Computed values

Formula, Symmetry, Functional, Remark, Result
Ba₂Co₃LaO₇, "Pmmm, #47", DFT (PBEsol), another spin order may be lower, total magnetic moment 6.68 μB per formula unit
CaMnSb2, P4/nmm, HISS, not the ground state, total magnetic moment 4.64 μB per formula unit
C₃Hf₂Hg₂Zr₂, "P3̄m1, #164", DFT (PBEsol), -, magnetic moment 0.00 μB/formula unit
BaSO4, I-42m, DFT (PBE), -, net magnetic moment 0.00 μB per formula unit
Ni₃Th₇, "P6₃mc, #186", DFT (r2SCAN), -, total spin moment 0.00 μB/formula unit
LuNaO₈W₂, "I4̄, #82", DFT (PBEsol), -, magnetic moment 0.00 μB/formula unit
V2Tc2RuSi, Cmmm, DFT (PBEsol), -, total magnetic moment 0.00 μB/formula unit
GeMn₇, "Fm3̄m, #225", LDA (VWN), another spin order may be lower, magnetic moment per formula unit 20.52 μB
CrSiTe3, R-3, rev-vdW-DF2, -, total spin moment per formula unit 3.0 μB
MgCoO3, R-3, hybrid DFT (HSE06), other calculations of this phase find no net moment, magnetic moment 1.0 μB per formula unit
Y2ZrO4Te, P4/mmm, DFT (r2SCAN), -, total spin moment per formula unit 0.00 μB
B₄CrHf, "Cmmm, #65", DFT (PBEsol), -, magnetic moment per formula unit 0.00 μB
BDyPRu₂, "Cmcm, #63", HISS, another spin order may be lower, total magnetization 4.99 μB per formula unit
BCo₃CuLu, "P6/mmm, #191", DFT (r2SCAN), the magnetic order is undecided, total magnetic moment 2.42 μB/formula unit
LaTe, "Pm3̄m, #221", r²SCAN+rVV10, -, net moment per formula unit 0.8 μB
AsGaSiTe₂, "Cc, #9", hybrid DFT (HSE06), -, magnetic moment 0.00 μB per formula unit
HgMn₃STe₃, "P3m1, #156", DFT-LDA, another spin order may be lower, magnetic moment 14.51 μB/formula unit
Ba₂O₆RuTa, "Fm3̄m, #225", WC, -, net magnetic moment 0.98 μB per formula unit
Cs₂LiS₄V, "Fddd, #70", r²SCAN+rVV10, -, magnetic moment per formula unit 0.00 μB
B₄Mg₁₀O₂₀SnTi, "C2/m, #12", hybrid DFT (HSE06), -, magnetic moment 0.00 μB per formula unit
ZrFe2GeC, Cmcm, DFT (r2SCAN), -, magnetic moment 0.00 μB/formula unit
H₂NiO₂, "C2/m, #12", rVV10, -, net moment per formula unit 0.00 μB
Ba₂O₅Ti₂, "Pmmm, #47", mBEEF, -, net moment per formula unit 0.65 μB
InAlO3, P63/mmc, DFT (r2SCAN), -, magnetic moment per formula unit 0.00 μB
(C₂H₆O)(Cl₂), "Cm, #8", r²SCAN+D4, -, net magnetic moment 0.00 μB/formula unit
Ru3Pt5, P4/mmm, DFT (r2SCAN), -, magnetic moment 0.9 μB per formula unit
HoSCl, Pmmn, rev-vdW-DF2, another spin order may be lower, magnetic moment 4.00 μB/formula unit
Br₈Mn₃Na₂, "R3̄m, #166", r²SCAN+U+rVV10, -, total magnetic moment per formula unit 0.00 μB
Mg₂Ni₃Rh, "P6₃/mmc, #194", DFT (r2SCAN), -, magnetic moment per formula unit 1.51 μB
CaCo5, P6/mmm, DFT (r2SCAN), -, total magnetization 8.68 μB per formula unit
CdMg₄O₅, "C2/m, #12", DFT (r2SCAN), -, total magnetic moment 0.00 μB/formula unit
Cd₃Nb, "Pm3̄m, #221", DFT (r2SCAN), -, total magnetic moment per formula unit 0.00 μB